Simulation summary

With HISS, we obtain for the (100) surface of BaAgSF [P4/nmm] (4.2 Å film) a theoretical band gap of 2.6 eV. Calculations on trigonal VMo<sub>2</sub>Si<sub>3</sub>C<sub>6</sub> [P3m1, #156] with DFT-r2SCAN yield a volumetric mass density of 4.900 g/cm^3, a mean nearest-neighbour distance of 1.919 Å, an a-axis length of 3.126 Å, a c of 15.98 Å and a ⟨d⟩ from the V site to its 4 NNs of 1.927 Å.